According to DFT (r2SCAN), Ba3Cu2Sc2O5S2 [I4/mmm] has a convex hull distance ΔE_hull of 27 meV/atom, an atomization energy per atom of 5.65 eV per atom and a volumetric mass density of 5.51 g/cm3.

At the HSE06+SOC level, mobile holes (h⁺) in Ba2OBr2 [Ibam] shows a Seebeck coefficient S at T = 300 K and doping concentration 1e+18 cm⁻³ of 677 μV/K, a Seebeck coefficient S at T = 300 K and doping concentration 1e+19 cm⁻³ of 479 μV/K, a Seebeck coefficient S at T = 300 K and doping concentration 1e+20 cm⁻³ of 282 μV/K and a Seebeck coefficient S at T = 300 K and doping concentration 1e+21 cm⁻³ of 102 μV/K.